DFT results

With HSE12s, we obtain for SrCaZn2Sn2 in P3m1 (remark: doubtful: it relaxed to a cell whose proportions differ from the given one's by over 8%) a unit cell volume of 162.4 Å³ and a number of atoms in the cell of 6.

With r2SCAN, we obtain for Cu3PSe2S2 in Fmm2 a cell volume V of 599.4 Å³ and a number of formula units Z of 4.

With r2SCAN+U+rVV10, we obtain for iron(II) chloride in P4_2/nmc a volume of the unit cell of 146.3 Å³, a number of atoms in the cell of 6 and a volume per atom of 24.38 Å³.

With MACE-MPA-0 (machine-learned potential), we obtain for TiMnCoGa in F-43m a unit-cell volume (16 atoms) of 203.9 Å³.

Calculations on ordered Sn0.5Si0.125Ge0.375 in P3m1 with r2SCAN+D3(BJ) yield a unit cell volume (8 atoms) of 224.1 Å³.

Calculations on MnCo5Ga2 in P4/mmm with r2SCAN yield a unit cell volume (8 atoms) of 92.40 Å³.

With HSE06, we obtain for ordered Zr1.5Ti1.5C2 in C2 a unit cell volume of 271.3 Å³ and a number of atoms in the cell of 20.

With SOGGA, we obtain for SbGa2Al3As6 in P3m1 a cell volume of 288.8 Å³ and a number of atoms in the cell of 12.

Calculations on Y2RhZn2 in C2/c with r2SCAN yield a unit cell volume of 410.0 Å³, a number of atoms in the cell of 20 and a volume per atom of 20.50 Å³.

With r2SCAN, we obtain for ZrNb3B8 in P6/mmm a cell volume V (12 atoms) of 113.7 Å³ and a volume per atom of 9.476 Å³.

With r2SCAN, we obtain for MgMnFe2C in P4/mmm a unit cell volume of 61.10 Å³ and a number of atoms in the cell of 5.

With r2SCAN, we obtain for Sc4RuAg3 in P4/mmm a unit cell volume (8 atoms) of 151.7 Å³.